Al2TeSBr2 in P-1, No. 2 | SCAN+rVV10 | mh* (harmonic average over directions): 1.100 m_e
R-3m CuCrO2(1-102) on C2/m Ga2O3(100) | r2SCAN+rVV10 | ideal work of separation: 1.97 J/m2 | minimum interfacial distance: 1.94 Å | interface dipole potential step ΔV: -0.07 eV